First-principles data

Within r²SCAN, hexagonal Pt5Ca in P6/mmm is found to have an average Bader volume of Ca of 13.2 Å^3 and an average Bader volume of Pt of 19.1 Å^3.
orthorhombic Zn2Ni3Si in Cmmm was studied in r²SCAN, where its average Bader volume of Ni equals 11.7 Å^3, its average Bader volume of Zn equals 11.2 Å^3 and its average Bader volume of Si equals 10.7 Å^3.
Within r2SCAN+rVV10, hexagonal W3InTe3 in P6_3/m is found to have an average Bader volume of In of 28.2 Å^3, an average Bader volume of W of 15.8 Å^3 and an average Bader volume of Te of 34.6 Å^3.
cubic IrTl2NaCl6 in Fm-3m was studied in r2SCAN+rVV10, where its average Bader volume of Na equals 8.2 Å^3, its average Bader volume of Tl equals 31.1 Å^3, its average Bader volume of Ir equals 14.4 Å^3 and its average Bader volume of Cl equals 27.1 Å^3.
Within r2SCAN+U, triclinic Li4Mn3FeB4O12 in P1 is found to have an average Bader volume of Li of 3.0 Å^3, an average Bader volume of Mn of 10.9 Å^3, an average Bader volume of Fe of 10.7 Å^3, an average Bader volume of B of 1.5 Å^3 and an average Bader volume of O of 14.8 Å^3.
tetragonal AuSr2Ge in P4/mmm was studied in r²SCAN, where its average Bader volume of Sr equals 19.7 Å^3, its average Bader volume of Au equals 35.3 Å^3 and its average Bader volume of Ge equals 37.1 Å^3.
Within r2SCAN+rVV10, CsAuUTe3 in Cmcm is found to have an average Bader volume of Cs of 37.8 Å^3, an average Bader volume of Au of 26.2 Å^3, an average Bader volume of U of 22.3 Å^3 and an average Bader volume of Te of 41.5 Å^3.
monoclinic Ni6CrV2 in C2/m was studied in r²SCAN, where its average Bader volume of V equals 9.4 Å^3, its average Bader volume of Cr equals 10.5 Å^3 and its average Bader volume of Ni equals 11.9 Å^3.
Within r²SCAN, tetragonal NiFeP in P4/nmm is found to have an average Bader volume of Fe of 10.3 Å^3, an average Bader volume of Ni of 9.6 Å^3 and an average Bader volume of P of 14.3 Å^3.
CuMn2O4 in Imma was studied in r2SCAN+U, where its average Bader volume of Cu equals 12.5 Å^3, its average Bader volume of Mn equals 7.5 Å^3 and its average Bader volume of O equals 11.5 Å^3.
SrCo6Ga12 in R-3m was studied in r²SCAN, where its average Bader volume of Sr equals 19.4 Å^3, its average Bader volume of Co equals 14.1 Å^3 and its average Bader volume of Ga equals 15.4 Å^3.
Within r²SCAN, tetragonal Ni5HfSc4 in P4/mmm is found to have an average Bader volume of Sc of 10.9 Å^3, an average Bader volume of Hf of 13.8 Å^3 and an average Bader volume of Ni of 19.9 Å^3.
Within r²SCAN, hexagonal In2CuZr6 in P-62m is found to have an average Bader volume of Zr of 19.5 Å^3, an average Bader volume of Cu of 22.2 Å^3 and an average Bader volume of In of 28.8 Å^3.
tetragonal NbLi4O4 in I4/m was studied in r²SCAN, where its average Bader volume of Li equals 3.0 Å^3, its average Bader volume of Nb equals 14.1 Å^3 and its average Bader volume of O equals 17.3 Å^3.
BaSrHfZrO6 in F-43m was studied in r²SCAN, where its average Bader volume of Ba equals 22.1 Å^3, its average Bader volume of Sr equals 17.7 Å^3, its average Bader volume of Hf equals 9.7 Å^3, its average Bader volume of Zr equals 9.7 Å^3 and its average Bader volume of O equals 14.2 Å^3.
Within r²SCAN, Zr6PdSn2 in P-62m is found to have an average Bader volume of Zr of 18.6 Å^3, an average Bader volume of Pd of 26.4 Å^3 and an average Bader volume of Sn of 30.3 Å^3.
Within r²SCAN, tetragonal Ag2PdMg in P4/mmm is found to have an average Bader volume of Mg of 5.8 Å^3, an average Bader volume of Pd of 21.1 Å^3 and an average Bader volume of Ag of 19.4 Å^3.
orthorhombic Na2SiN2 in Ibam was studied in r²SCAN, where its average Bader volume of Na equals 8.7 Å^3, its average Bader volume of Si equals 3.5 Å^3 and its average Bader volume of N equals 20.5 Å^3.
hexagonal CoW in P6_3/mmc was studied in r²SCAN, where its average Bader volume of W equals 14.9 Å^3 and its average Bader volume of Co equals 10.9 Å^3.
Within r²SCAN, orthorhombic KRbTeO4 in Ama2 is found to have an average Bader volume of Rb of 27.1 Å^3, an average Bader volume of K of 21.0 Å^3, an average Bader volume of Te of 13.3 Å^3 and an average Bader volume of O of 20.9 Å^3.
KAg(NO3)4 in P21/c was studied in r²SCAN, where its average Bader volume of K equals 20.7 Å^3, its average Bader volume of Ag equals 15.3 Å^3, its average Bader volume of N equals 5.9 Å^3 and its average Bader volume of O equals 15.7 Å^3.
TmMgSn in I4/mmm was studied in r²SCAN, where its average Bader volume of Tm equals 18.7 Å^3, its average Bader volume of Mg equals 9.8 Å^3 and its average Bader volume of Sn equals 44.9 Å^3.
Within r²SCAN, rhombohedral Ta3NpRb2O12 in R-3m is found to have an average Bader volume of Rb of 30.2 Å^3, an average Bader volume of Np of 13.2 Å^3, an average Bader volume of Ta of 9.0 Å^3 and an average Bader volume of O of 15.9 Å^3.
monoclinic TcNa2Cl2F4 in C2/m was studied in r²SCAN, where its average Bader volume of Na equals 9.2 Å^3, its average Bader volume of Tc equals 11.1 Å^3, its average Bader volume of Cl equals 31.7 Å^3 and its average Bader volume of F equals 16.2 Å^3.
Within r²SCAN, rhombohedral ordered Hf0.5Ti0.5N in R-3m is found to have an average Bader volume of Hf of 10.5 Å^3, an average Bader volume of Ti of 8.3 Å^3 and an average Bader volume of N of 11.8 Å^3.
Within r²SCAN, PbFCl-type SrBrF is found to have an average Bader volume of Sr of 17.4 Å^3, an average Bader volume of Br of 34.7 Å^3 and an average Bader volume of F of 13.8 Å^3.
tetragonal AgBaSe2 in P4/mmm was studied in r2SCAN+rVV10, where its average Bader volume of Ag equals 24.1 Å^3, its average Bader volume of Ba equals 27.1 Å^3 and its average Bader volume of Se equals 32.3 Å^3.
RbAlF4 in I4/mcm was studied in r²SCAN, where its average Bader volume of Rb equals 24.9 Å^3, its average Bader volume of Al equals 3.0 Å^3 and its average Bader volume of F equals 14.4 Å^3.
sumanene (C21H12) was studied in r2SCAN+rVV10, where its average Bader volume of C equals 10.0 Å^3 and its average Bader volume of H equals 6.9 Å^3.
Within r²SCAN, monoclinic MoWV3 in C2/m is found to have an average Bader volume of V of 11.2 Å^3, an average Bader volume of W of 19.4 Å^3 and an average Bader volume of Mo of 17.8 Å^3.
triclinic C10H11Cl4CuN3 in P-1 was studied in r2SCAN+rVV10, where its average Bader volume of Cu equals 12.8 Å^3, its average Bader volume of C equals 10.1 Å^3, its average Bader volume of N equals 13.1 Å^3, its average Bader volume of H equals 4.8 Å^3 and its average Bader volume of Cl equals 31.9 Å^3.
WMo3 in Cmmm was studied in r²SCAN, where its average Bader volume of W equals 16.4 Å^3 and its average Bader volume of Mo equals 15.5 Å^3.